Calculated properties

Ti2AgN (Pmmn) by DFT-r2SCAN => Drude plasma frequency 2.45 eV, rms Fermi velocity ⟨v_F²⟩^(1/2) 3.17 ×10⁵ m/s, electrical resistivity times electron MFP 27.3 ×10⁻¹⁶ Ω m², lowest Drude plasma frequency 1.91 eV, largest principal plasma frequency 2.88 eV, electrical resistivity times electron mean free path (ρ·λ) for transport along the best axis 20.0 ×10⁻¹⁶ Ω m²
Ca2AlGe (Amm2) by DFT-r2SCAN => Drude plasma frequency 2.57 eV, rms Fermi velocity ⟨v_F²⟩^(1/2) 4.85 ×10⁵ m/s, electrical resistivity times electron MFP 38.0 ×10⁻¹⁶ Ω m², lowest Drude plasma frequency 1.35 eV, largest principal plasma frequency 3.89 eV, electrical resistivity times electron mean free path (ρ·λ) for transport along the best axis 17.3 ×10⁻¹⁶ Ω m²